{"compound": "intermetallic Pt2Fe7", "space_group": "P-31m", "method": "r2SCAN", "remark": "doubtful: the cells may be in different spin or electronic states, so their differences needn't come from the stated change", "⟨d_NN⟩ (Pt site, 12-fold coordination) [Å]": 2.666}